Calculated properties

1. orthorhombic Sc$_{2}$Mn$_{4}$SiGeC$_{2}$ (space group Amm2, No. 38): r2SCAN unit cell volume 261.4 Å³, number of formula units Z 2, volume per atom 13.07 Å³
2. orthorhombic Y$_{2}$STe$_{2}$ (space group Amm2, No. 38): r2SCAN cell volume V (Z = 2) 340.2 Å³
3. Ti2SnO6 (space group C222): PBE cell volume V (18 atoms) 383.7 Å³, volume per atom 21.32 Å³
4. triclinic Ag$_{3}$AuHg$_{2}$O$_{8}$ (space group P$\bar{1}$, No. 2): HSE06 unit cell volume 181.0 Å³, number of atoms in the cell 14